Calculated properties

Cu2Sc2SiGeSe8 (C2) by DFT-PBEsol (remark: doubtful) => harmonic mean of the directional hole effective masses 1.853 m_0